Calculated properties

ordered YAs0.5Sb0.5 (space group P3m1) was studied in N12-SX, where its density of states within about 0.2 eV of the Fermi level equals 0.118 states/eV per atom.
Within r²SCAN+U, NaHgNpBr6 (space group P312) is found to have a formation energy of -1.39 eV/atom.
CsCl-type TiRe was studied in r²SCAN, where its bulk modulus equals 241 GPa.
Within r²SCAN with spin–orbit coupling, mobile electrons in YCuS2 (space group Pnma) is found to have a highest power factor over relaxation time (300 K) of 16 ×10¹⁰ W/(m K² s), a highest power factor over relaxation time (600 K) of 36 ×10¹⁰ W/(m K² s) and a highest power factor over relaxation time (900 K) of 60 ×10¹⁰ W/(m K² s).